Compound  Symmetry  Theory  Remark  Result
CoNi₂Cu₂  I4mm  r2SCAN  -  conventional cell volume (Z = 2) 109.1 Å³; volume per atom 10.91 Å³
HfSiC₂  P6₃mc  MACE-MPA-0 (machine-learned potential)  doubtful: it relaxed to a cell whose proportions differ from the given one's by over 8%  unit cell volume 104.4 Å³; number of formula units Z 2; volume per atom 13.05 Å³
Mg3Y3ZnSi2  P-62m  PET-OMat-S (machine-learned potential)  -  unit cell volume (9 atoms) 195.0 Å³
Rb2PbBr6  Fm-3m  r2SCAN+rVV10  -  conventional cell volume (36 atoms) 1225 Å³